{"compound": "Ca3PbH2", "space_group": "Cmcm", "method": "SevenNet-l3i5 (machine-learned potential)", "cell volume [Å³]": 547.9, "number of formula units Z": 4}
{"compound": "SrMoIr", "space_group": "P4/nmm", "method": "LDA", "cell volume (Z = 2) [Å³]": 138.3, "volume per atom [Å³]": 23.05}
{"compound": "K3PrO3", "space_group": "C2/m", "method": "r2SCAN", "cell volume [Å³]": 638.1, "number of formula units Z": 4}
{"compound": "LaRuBiO6", "space_group": "P312", "method": "PBEsol", "cell volume [Å³]": 130.5, "number of formula units Z": 1}
{"compound": "CaPb3", "space_group": "Pm-3m", "method": "r2SCAN", "cell volume (4 atoms) [Å³]": 119.4}
{"compound": "Ga2S2Te", "space_group": "I4_1md", "method": "r2SCAN+D4", "cell volume (Z = 4) [Å³]": 508.9}
{"compound": "Si2Te3", "space_group": "P-31m", "method": "LDA", "cell volume (10 atoms) [Å³]": 265.2}
{"compound": "CuSnO2", "space_group": "P4mm", "method": "rev-vdW-DF2", "cell volume (4 atoms) [Å³]": 62.06}